Ti4VIr5 (space group Pmmm)
functional: r2SCAN
states at Fermi level with spin-orbit coupling: 0.57 per eV per atom
cohesive energy with spin-orbit coupling: 6.37 eV/atom

InSb (space group Cmcm), +3.6% biaxial strain in the (010) plane, other dimensions held
functional: r2SCAN
mean distance to the nearest neighbour: 2.981 Å
shortest distance from Sb to its first shell of neighbours: 2.862 Å
longest distance from Sb to its first shell of neighbours: 4.331 Å

InSbS (space group C2/m), 2D sheet, 1 layer
functional: rVV10
cleavage energy: 0.38 J/m²

YSiS3 (space group P21/c)
functional: r2SCAN
energy above hull: 32 meV/atom
cohesive energy: 5.05 eV/atom
density: 3.31 g/cm³

Na4P2S6 (space group C2/m)
functional: GW (G0W0 from r2SCAN)
calculated least direct gap: 5.31 eV
quasiparticle weight at valence top: 0.78
quasiparticle weight at conduction bottom: 0.81

CuFeO2 (space group Amm2)
functional: r2SCAN+U
bulk modulus: 178 GPa
observed: CuFeO2 (delafossite, R-3m): bulk modulus 156 GPa (powder, 3rd-order Birch-Murnaghan fit, high-pressure XRD)

a-Co89P6B5
functional: r2SCAN
remark: a learned potential made the glass; some cells are partly ordered
density: 8.53 g/cm³

SrRhIn2Al2 (space group Pmma)
functional: r2SCAN
electrons per atom (filled shells, Al 3p): 2.1
band centre from the Fermi level (filled shells, Al 3p): -3.44 eV